Simulation summary

CN$_5$S$_5$O$_3$F (P$\bar{1}$, No. 2)
functional: r2SCAN+rVV10
E_above_hull: 366 meV/atom
cohesive energy E$_c$: 3.97 eV per atom
density ρ: 2.30 g/cm3